Simulation summary

Ta<sub>3</sub>Co<sub>2</sub>Cu [P-3m1]
functional: PBEsol+DMFT
electronic heat capacity coefficient: 11.754 mJ/(mol K²)

wollastonite-1A (CaSiO<sub>3</sub>)
functional: r2SCAN
entropy of lattice vibrations at 50 K: 3.5 J/(mol K)
entropy of lattice vibrations at 100 K: 17.5 J/(mol K)
entropy of lattice vibrations at 200 K: 51.5 J/(mol K)
entropy of lattice vibrations at 298 K: 81.5 J/(mol K)
entropy of lattice vibrations at 600 K: 150.5 J/(mol K)
entropy of lattice vibrations at 1000 K: 209.0 J/(mol K)
experiment: standard entropy = 81.92 J/(mol K) (wollastonite, 298 K)

W<sub>3</sub>B<sub>2</sub> [P4/mbm]
functional: r2SCAN
E above hull: 34 meV/atom
cohesion energy: 7.53 eV atom⁻¹
DOS(E<sub>F</sub>): 0.40 per eV per atom
γ<sub>band</sub>: 4.70 mJ/(mol K²)
mass per unit volume: 16.58 g/cm3
SOC-corrected formation energy: -0.258 eV atom⁻¹

LaYP<sub>2</sub> [P4/mmm]
functional: PBEsol
linear CTE α<sub>avg</sub> (300 K): 9.631 10⁻⁶/K
mode-averaged Grüneisen parameter at T = 300 K: 1.506
C<sub>p</sub>(300 K): 94.56 J/(mol K)
absolute entropy at 298.15 K: 123.72 J/(mol K)

Sc<sub>5</sub>P<sub>3</sub> [P6<sub>3</sub>/mcm]
functional: r2SCAN
E above hull: 18 meV/atom
cohesion energy: 5.10 eV atom⁻¹
DOS(E<sub>F</sub>): 0.65 per eV per atom
γ<sub>band</sub>: 12.24 mJ/(mol K²)
mass per unit volume: 3.67 g/cm3

ZrTaNbMoS<sub>8</sub> [Pmm2]
functional: PBEsol+DMFT
electronic heat capacity coefficient: 24.42 mJ/(mol K²)

FeRh<sub>5</sub>Al<sub>6</sub> [P-3m1], double counting: fixed, bands: pbesol, kelvin: 600
functional: PBEsol+DMFT at 600 K with a fixed double counting
magnetic-ion character at the poorer band edge in DMFT, set to 0 if gapless or if a wide band determines the gap: 0.00 %
electronic heat capacity coefficient by DMFT: 7.9 mJ/(mol K²)

Ta<sub>2</sub>Ru<sub>5</sub>As [Pbam]
functional: r2SCAN
E above hull: 0.0 meV/atom
cohesion energy: 6.69 eV atom⁻¹
DOS(E<sub>F</sub>): 0.34 per eV per atom
γ<sub>band</sub>: 6.40 mJ/(mol K²)
mass per unit volume: 13.45 g/cm3
SOC-corrected formation energy: -0.408 eV atom⁻¹

NbAlN [P4/nmm]
functional: PBEsol+DMFT
electronic heat capacity coefficient: 2.610 mJ/(mol K²)

La2IrIn8 [P4/mmm]
functional: r2SCAN
Cv (T = 50 K): 146 J/(mol K)
Cv (T = 100 K): 228 J/(mol K)
Cv (T = 200 K): 261 J/(mol K)
Cv (T = 298 K): 268 J/(mol K)
Cv (T = 600 K): 273 J/(mol K)
Cv (T = 1000 K): 274 J/(mol K)

Sr<sub>2</sub>Pt<sub>5</sub>Zn<sub>5</sub> [Pmmm]
functional: r2SCAN
E above hull: 67 meV/atom
cohesion energy: 3.97 eV atom⁻¹
DOS(E<sub>F</sub>): 0.31 per eV per atom
γ<sub>band</sub>: 8.6 mJ/(mol K²)
mass per unit volume: 11.16 g/cm3
SOC-corrected formation energy: -0.662 eV atom⁻¹

Hf3Zr3CoSb2 [P-62m]
functional: r2SCAN
E above hull: 0.0 meV/atom
cohesion energy: 5.71 eV atom⁻¹
DOS(E<sub>F</sub>): 0.65 per eV per atom
γ<sub>band</sub>: 13.68 mJ/(mol K²)
mass per unit volume: 9.84 g/cm3
SOC-corrected formation energy: -0.606 eV atom⁻¹